Simulation summary

Calculations on electrons in PrNbO4 (C2/c) with HSE06 yield a Seebeck coefficient at 300 K (doping 1e+18 per cm³) of -547 μV/K, a Seebeck coefficient at 300 K (doping 1e+19 per cm³) of -352 μV/K, a Seebeck coefficient at 300 K (doping 1e+20 per cm³) of -185 μV/K and a Seebeck coefficient at 300 K (doping 1e+21 per cm³) of -92 μV/K.

Calculations on wurtzite-stannite CdCu2GeS4 with r²SCAN shifted to the HSE06 gap yield a calculated onset above band gap of 0.09 eV, an onset of direct absorption at 10 per μm of 2.77 eV, a direct absorption at 589 nm of 4.4 per μm and an efficiency of an ideal solar cell 0.5 μm thick by direct absorption of 26.5 %.

With HISS+SOC, we obtain for AlI4LiNa2 (I4/mmm) a calculated band gap of 1.81 eV.

Calculations on S4Sn3 (C2/m) (scheme: MBD-FI, parts: layers) with HSE06+MBD-FI (on r²SCAN+rVV10's structures) yield an exfoliation energy in HSE06+MBD-FI of 24.6 meV/Å².

Calculations on Sr4Ca3Pd17 (P-43m) with r2SCAN yield a density of 8.24 g/cm³, an energy above competing phases of 20 meV/atom, a cohesive energy of 4.07 eV/atom and a states at Fermi level of 0.44 per eV per atom.

With r2SCAN, we obtain for Nb3O6Y (Immm) a formation energy of -2.90 eV/atom.

Calculations on a vacancy of Ga next to a vacancy of O in β-Ga2O3 (C2/m) with PBE0 (remark: v_Ga–v_O can rearrange into a lower defect; the host may rearrange around v_Ga(-2); v_Ga can rearrange into a lower defect) yield a binding energy (positive if they attract) (v_Ga(-2) + v_O(+2) → v_Ga–v_O(0)) of 3.26 eV.

Calculations on Ti3Ni4Bi4 (I-42m) with r2SCAN yield a field gradient Vzz (Ni) of -3.45 ×10²¹ V/m², a field gradient's asymmetry (Ni) of 0.10, a quadrupole coupling size (Ni) of 13.5 MHz and a highest NQR line (Ni) of 6.76 MHz.

Calculations on Pb5SnTe6 (C2/m) with PBEsol yield a transverse speed of sound in a polycrystal of 1.858 km/s and an elastic Debye temperature of 191.2 K.

With r²SCAN+rVV10, we obtain for Ba3Bi2O (Cmcm) a unscreened plasma energy of free electrons of 3.64 eV, a least unscreened plasma energy over polarisations of 0.20 eV, a lowest plasmon of 2.13 eV, a width of clear window above plasmon of 0.00 eV, a sunlight absorbed by an opaque piece of 58 % and a daylight through a 10 nm film of 61 %.

With r²SCAN+rVV10, we obtain for rock-salt CaSe (Fm-3m) a shear modulus of 37.3 GPa, a Young's modulus of 90.9 GPa, a Poisson ratio of 0.22, a density of 3.83 g/cm³, a hydrostatic bulk modulus of 53.9 GPa and a universal anisotropy index of 0.38. When it is measured, the density is 3.82 g/cm³ and the bulk modulus is 51 GPa.

With r²SCAN+U, we obtain for zinc-blende CoO (F-43m) a rms displacement along one axis at 298 K (Co) of 0.086 Å and a rms displacement along one axis at 298 K (O) of 0.086 Å.

With optB88-vdW, we obtain for PdAl2 (Fm-3m) a density of states within about 0.4 eV of the Fermi level of 0.407 states/eV per atom.

With r2SCAN, we obtain for La10O3Sn4 (I4/mmm) a highest phonon energy of 45 meV.

Calculations on PbPr2Zn5 (Cmcm) with r2SCAN yield a field gradient Vzz (Pb) of -15.8 ×10²¹ V/m² and a field gradient's asymmetry (Pb) of 0.42.

Calculations on Ba3S8V2 (R-3m) with r²SCAN+rVV10 yield a gap slope with pressure of -15.5 meV/GPa, a calculated gap slope with log volume of 0.68 eV, a calculated least direct gap slope with log volume of 0.52 eV and a hydrostatic bulk modulus of 44.0 GPa.

Calculations on a (111) slab of NiTi2Zr (Cmcm) (spin-paired calculation) with r2SCAN yield a work function of 3.22 eV.

With HISS, we obtain for C10F8 (P21/c) (+2.4% uniaxial strain along [010], other dimensions held) a calculated band gap of 4.31 eV.

With r²SCAN+U, we obtain for Ac2CoNiO6 (R-3) an energy above hull of 0.0 meV/atom, a density of 9.26 g/cm³ and a formation energy with spin-orbit coupling of -2.520 eV/atom.

With r2SCAN, we obtain for orthorhombic LiMgN (at a temperature of 600 K) a lattice thermal conductivity within one 100 nm grain (a) of 4.1 W/(m K), a lattice thermal conductivity within one 100 nm grain (b) of 4.5 W/(m K) and a lattice thermal conductivity within one 100 nm grain (c) of 4.4 W/(m K).

Calculations on Cu6Zn6Zr (Immm) with r2SCAN yield an interband ε2 (3 eV) of 10 and an interband ε2 (5 eV) of 6.9.

Calculations on Cu2KSe4Ta (Ama2) with r²SCAN+rVV10 yield a field gradient Vzz (K) of -0.58 ×10²¹ V/m², a field gradient's asymmetry (K) of 0.09, a quadrupole coupling size (K) of 0.839 MHz, a highest NQR line (K) of 0.420 MHz, a field gradient Vzz (Ta) of -6.51 ×10²¹ V/m² and a field gradient's asymmetry (Ta) of 0.16.

Calculations on Ca2GaO5Rh (Cmc21) with r2SCAN yield a mean phonon frequency (Ca) of 224 cm-1, a mean phonon frequency (Ga) of 238 cm-1, a mean phonon frequency (Rh) of 244 cm-1 and a mean phonon frequency (O) of 437 cm-1.

Calculations on IrAgIn4 (I4/mcm) with r2SCAN yield an interband ε2 (3 eV) of 16 and an interband ε2 (5 eV) of 5.9.